Computed values

Crystal, Symmetry, Method, Remark, Result
Hf2Rh3Sn2, "R3m, No. 160", DFT-r2SCAN, -, Bader partial charge averaged over Hf sites 1.71 e; Bader partial charge averaged over Rh sites -1.23 e; Bader partial charge averaged over Sn sites 0.13 e
Bi2Ge3O9, "P63/m, No. 176", DFT-r2SCAN, -, average linear TEC at T = 100 K 2.5 ×10⁻⁶ K⁻¹; average linear TEC at T = 200 K 3.7 ×10⁻⁶ K⁻¹; average linear TEC at T = 300 K 4.5 ×10⁻⁶ K⁻¹; average linear TEC at T = 400 K 5.0 ×10⁻⁶ K⁻¹; average linear TEC at T = 500 K 5.3 ×10⁻⁶ K⁻¹; average linear TEC at T = 700 K 5.6 ×10⁻⁶ K⁻¹
CdFe2Br8, "C2/m, No. 12", r²SCAN+U+rVV10, -, Bader partial charge averaged over Cd sites 1.09 e; Bader partial charge averaged over Fe sites 1.41 e; Bader partial charge averaged over Br sites -0.49 e
Ca2AgGa12, "P4/nbm, No. 125", DFT-r2SCAN, -, volume per atom 19.7 A^3/atom
BaMnO2, "I-42d, No. 122", DFT-HSE06, -, calculated minimum direct band gap 3.52 eV
P63/mmc NiSb(10-11) on P-3m1 SrZn2As2(0001), -, r²SCAN+rVV10, this method failed a lab check: work of separation, ideal work of separation (W_sep) 1.56 J/m2
Ba3In2Si2, Immm, DFT-r2SCAN, -, modulus of rigidity (G) 22.0 GPa; tensile modulus 54.7 GPa; lateral contraction ratio ν 0.24; calculated density 4.86 g/cm3; incompressibility K 35.3 GPa; elastic anisotropy index Aᵁ 0.45
CuPd2Al4, "Cmmm, No. 65", PET-OMat-S (machine-learned potential), -, lowest ω_opt(Γ) (< 0 if imaginary) 103.7 cm⁻¹